Calculated properties

At the DFT-r2SCAN level, monoclinic Ag2GeS3TeZn (space group Cm) shows a cell volume V (16 atoms) of 373.8 Å³.
According to optB86b-vdW, tetragonal BiOBr (space group P4/nmm) has a cell volume V (Z = 2) of 127.0 Å³ and a volume per atom of 21.16 Å³.
According to DFT-r2SCAN, tetragonal intermetallic PdAuSn4 (space group P4/mmm) has a cell volume V of 144.2 Å³ and a number of atoms in the cell of 6.
At the r2SCAN+rVV10 level, CrCl3 (space group P63/mcm) shows a cell volume V (8 atoms) of 185.8 Å³.
According to PET-OMAD-S (machine-learned potential), tetragonal intermetallic TaTi5In2 (space group I4/mmm) has a cell volume V of 283.1 Å³, a number of formula units Z of 2 and a volume per atom of 17.69 Å³.
According to DFT-HSE06, orthorhombic intermetallic TaAu2 (space group Cmmm) has a cell volume V (Z = 2) of 102.5 Å³.
At the MACE-MPA-0 (machine-learned potential) level, orthorhombic ytterbium bromide (YbBr2) (space group Pbca) shows a cell volume V (Z = 8) of 703.0 Å³.
According to DFT (LDA), tetragonal intermetallic ScIrCoAl (space group I-4m2) has a cell volume V of 108.8 Å³ and a number of formula units Z of 2.
At the DFT-PBE level, monoclinic GeSi (space group Pm) shows a cell volume V (12 atoms) of 265.1 Å³.
At the r2SCAN+U level, trigonal lithium vanadium tungsten chloride (LiVWCl6) (space group P312) shows a cell volume V of 206.4 Å³ and a number of atoms in the cell of 9.
At the DFT-r2SCAN level, orthorhombic AlAs4Ga6Sb3 (space group Imm2) shows a cell volume V (Z = 2) of 708.9 Å³.
At the PET-MAD-S 1.6 (machine-learned potential) level, trigonal GeSn2Te3 (space group P-3m1) shows a cell volume V (6 atoms) of 183.1 Å³.
At the DFT-r2SCAN level, tetragonal CaN4Si2Zn (space group I-4) shows a cell volume V of 179.5 Å³ and a number of atoms in the cell of 16.
At the DFT-PBEsol level, NaCl-type HV shows a cell volume V of 59.31 Å³ and a number of atoms in the cell of 8.
According to DFT-r2SCAN, monoclinic Al4As4GaInP2 (space group Cm) has a cell volume V (Z = 2) of 548.5 Å³.
At the DFT-PBEsol level, tetragonal intermetallic LaAgMgIn4 (space group P4/mmm) shows a cell volume V (Z = 1) of 172.2 Å³.
At the DFT-r2SCAN level, tetragonal O6SSr3 (space group I41/amd) shows a cell volume V of 808.0 Å³ and a number of atoms in the cell of 40.
At the DFT (LDA) level, antifluorite Cu2Se shows a cell volume V of 181.8 Å³, a number of formula units Z of 4 and a volume per atom of 15.15 Å³.
At the DFT-r2SCAN level, tetragonal intermetallic SrSc4Ni5 (space group P4/mmm) shows a cell volume V (10 atoms) of 169.0 Å³.
At the revPBE level, tetragonal intermetallic ZrZn2Ga (space group P4/mmm) shows a cell volume V (4 atoms) of 68.35 Å³.
At the DFT-r2SCAN level, cubic F6Rb2Si (space group Fm-3m) shows a cell volume V of 592.9 Å³ and a number of formula units Z of 4.
According to PET-OMAD-S (machine-learned potential), rhombohedral intermetallic Au4InSn (space group R3) has a cell volume V (hexagonal axes, Z = 3) of 350.4 Å³ and a volume per atom of 19.47 Å³.
At the r2SCAN+U level, orthorhombic CaMnO6SrTi (space group Pma2) shows a cell volume V (20 atoms) of 223.0 Å³ and a volume per atom of 11.15 Å³.
At the DFT-r2SCAN level, tetragonal intermetallic Y4ZnAl3 (space group P4/mmm) shows a cell volume V (Z = 1) of 185.8 Å³.
According to r2SCAN+rVV10, cubic intermetallic RhHgTl3 (space group Pm-3m) has a cell volume V (Z = 1) of 142.4 Å³ and a volume per atom of 28.49 Å³.
At the DFT-r2SCAN level, tetragonal intermetallic Sc4Ru2ZnGa (space group P4/mmm) shows a cell volume V (Z = 1) of 138.2 Å³ and a volume per atom of 17.28 Å³.
At the DFT-r2SCAN level, hexagonal magnesium tantalum nitride (MgTa2N3) (space group P63/mcm) shows a cell volume V (Z = 4) of 245.3 Å³.
At the DFT-r2SCAN level, CuTe (space group F-43m) shows a cell volume V (Z = 4) of 199.2 Å³.
At the r2SCAN+D4 level, tetragonal lithium strontium copper oxide (LiSr2CuO4) (space group P4/mmm) shows a cell volume V of 104.0 Å³ and a number of atoms in the cell of 8.
According to DFT-PBE, hexagonal tungsten selenide (WSe3) (space group P6/mmm) has a cell volume V (12 atoms) of 394.2 Å³.
According to DFT-r2SCAN, rhombohedral AlCdSSb (space group R3m) has a cell volume V (hexagonal axes) of 328.6 Å³ and a number of atoms in the cell of 12.
At the DFT-r2SCAN level, Ba2MgN6Si6O6 (space group R-3) shows a cell volume V (hexagonal axes, Z = 3) of 857.0 Å³.